Simulation summary

When monoclinic TiVSn2S8 in C2/m, No. 12 is calculated with GGA-PBEsol (remark: another spin order may be lower), the total magnetic moment is 1.16 μB per formula unit.

When orthorhombic NaVN2 in Pna21, No. 33 is calculated with r²SCAN, the magnetic moment per formula unit is 0.00 μB.